Computed values

We ran PBEsol on NaGeAs (space group R3m) and found that its cell volume (hexagonal axes) is 210.7 Å³, its number of atoms in the cell is 9 and its volume per atom is 23.41 Å³.
When ZrRh2 (space group P63/mmc) is calculated with r2SCAN, the cell volume is 96.25 Å³ and the number of formula units Z is 2.